First-principles data

- β-trisilicon tetranitride, Si-site P adjacent to a Si-on-N antisite defect: hybrid DFT (HSE06) (remark: some electrons of P_Si–Si_N(-3) may be the host's own; some electrons of P_Si–Si_N(-4) may be the host's own; P_Si–Si_N(-4) may not be converged; P_Si–Si_N can rearrange into a lower defect; the host may rearrange around P_Si–Si_N(-4)) (4-/3-) CTL above the VBM 5.37 eV, (4-/3-) CTL below the CBM 0.40 eV